Computed values

1. Mg5CdS6 [C2/m], Cd on S's site, site 4i at 0.24 0 0.76: r2SCAN with HSE06 band edges (remark: further charges may be stable) no. of unpaired e⁻ (charge +2) 0.00, no. of unpaired e⁻ (charge +1) 1
2. Rb2Li2SiO4 [P-1], Li_{Si}: r2SCAN with HSE06 band edges (remark: further charges may be stable) no. of unpaired e⁻ (charge 0) 1, no. of unpaired e⁻ (charge -1) 0.00, no. of unpaired e⁻ (charge -2) 1, no. of unpaired e⁻ (charge -3) 0.00